First-principles data

crystal & symmetry & theory & result \\
\hline
LaCo$_2$Ga & Pmma & r²SCAN & total spin moment 0.00 μB per formula unit \\
AlCrF5 & Cmmm & r2SCAN+U & net magnetic moment 0.00 μB per formula unit \\
Li$_6$Zr$_6$HCl$_{18}$ & P1 & r²SCAN & net moment 1.00 μB/formula unit \\
vanadium borate (VBO$_3$) & C2/m & PBE & magnetic moment 0.00 μB per formula unit \\